First-principles data

According to DFT (r2SCAN), KO$_{6}$Te$_{2}$ (space group #12) has an electron mass (at 6° from a) of 0.92 m_e, an electron mass (along b) of 1.2 m_e and an electron mass (at 6° from the normal to the ab plane) of 1.9 m_e.
According to an optimally tuned hybrid (PBE-based), Ge$_{3}$Mg$_{2}$O$_{8}$ (space group #12) has a tuned share of exact exchange at short range of 29.5 % and a spread of the Wannier function that it's tuned on of 0.83 Å².
At the DFT (r2SCAN) level, wolframite-type scandium niobate shows an electron Frohlich coupling of 2.99, an electron polaron binding of 268 meV, an electron polaron mass of 4.0 m_e and a mean longitudinal polar phonon of 86 meV.
At the DFT (r2SCAN) level, L10-ordered GaMn shows a volume of 14 Å³/atom.
According to hybrid DFT (HSE06), the (11-1) surface of Na3BS3 (space group C2/c) (ending in S over Na, from the bulk band edges) has a surface ionization energy of 5.5 eV.
According to r2SCAN+rVV10, C$_{24}$H$_{10}$N$_{2}$Na$_{2}$O$_{18}$Zn$_{4}$ (space group #12) has a volume of 11 Å³/atom.
At the MACE-MPA-0 (machine-learned potential) level, EuMnCoP2 (space group I-4m2) shows a volume of 15 Å³/atom.
At the DFT (r2SCAN) level, MgRh$_{2}$Zr$_{3}$ (space group #99) shows a volume of 19 Å³/atom.
At the DFT (r2SCAN) level, LaRhSi (space group #62) shows an absorption of a small sphere in water (400 to 700 nm) of 12 μm²/μm³ and an absorption of a small sphere in water (700 to 1350 nm) of 5.0 μm²/μm³.
At the r2SCAN+D4 level, AgAuCl$_{4}$ (silver tetrachloroaurate) (space group #15) shows a formation energy of -0.6 eV/atom.
At the r2SCAN+U level, NiO$_{8}$Pb$_{2}$Pu (space group #65) shows an electron mass (along c) of 11 m_e, an electron mass (along b) of 29 m_e and an electron mass (along a) of 35 m_e.
At the DFT (r2SCAN) level, Au$_{2}$BrCs$_{3}$ (space group #71) shows an energy above hull of 46 meV/atom, a cohesive energy of 2.58 eV/atom, a density of 4.98 g/cm³ and a formation energy with spin-orbit coupling of -0.831 eV/atom.
At the DFT (r2SCAN) level, Hf$_{5}$Ru$_{6}$Ta (space group #71) shows a states at the Fermi level of 0.35 per eV per atom.
At the DFT (PBEsol) level, LiPd$_{7}$ (space group #225) shows a density of states within about 0.2 eV of the Fermi level of 1.482 states/eV per atom.
At the DFT (r2SCAN) level, CrGeMn$_{2}$Se$_{6}$ (space group #146) shows a nearest neighbours (Cr–Se) of 2.53 Å, a nearest neighbours (Mn–Se) of 2.55 Å and a nearest neighbours (Ge–Se) of 2.63 Å.
According to r2SCAN+rVV10, a CdCu$_{2}$S$_{2}$SiTe$_{2}$(113) slab (space group #42) has a surface energy of 0.5 J/m2.
According to HISS, AsK$_{4}$Na$_{2}$P (space group #187) (using the K$_{4}$Na$_{2}$PSb cell parameters) (remark: without LO-TO splitting) has a highest zone-center phonon of 165 cm-1.
According to DFT (r2SCAN), the neutral point defect Va$_{Ti}$ in Al$_{3}$IrTi$_{2}$ (space group #194) (36-atom simulation cell) has a mean outward shift of the defect site's first shell of neighbours of 0.017 Å and a largest shift of a host atom of 0.128 Å.
According to r2SCAN with HSE06 band edges, S on P's site in MgP4 (space group P21/c) (site 4e at 0.25 0.21 0.75, in the growth that favours it most) has a formation energy with Fermi level at valence band top (charge +1) of 0.70 eV, a formation energy with Fermi level at valence band top (charge 0) of 1.73 eV and a formation energy with Fermi level at valence band top (charge -1) of 2.90 eV.
At the DFT (r2SCAN) level, a monoclinic BiO$_{3}$Sr(112) slab shows a surface energy of 0.7 J/m2.
At the hybrid DFT (HSE06) level, Ni$_{5}$PTl (space group #123) shows a formation energy of -0.2 eV/atom.
According to r2SCAN+rVV10, orthorhombic MgB$_{4}$ (100)/rhombohedral GeSb$_{2}$Te$_{4}$ (0001) has a work of separation of 0.49 J/m² and a shortest distance across of 2.58 Å.
According to DFT (r2SCAN), SrPt2ZnIn (space group I-4m2) has a field gradient Vzz (Sr) of 6.77 ×10²¹ V/m², a field gradient's asymmetry (Sr) of 0.00, a quadrupole coupling size (Sr) of 49.9 MHz, a highest NQR line (Sr) of 8.32 MHz, a field gradient Vzz (Zn) of 0.81 ×10²¹ V/m² and a field gradient's asymmetry (Zn) of 0.00.
According to r2SCAN+rVV10, Cd$_{2}$PoSe (space group #115) has an energy above hull of 30 meV/atom, a cohesive energy of 2.44 eV/atom, a density of 6.49 g/cm³ and a formation energy with spin-orbit coupling of -0.441 eV/atom.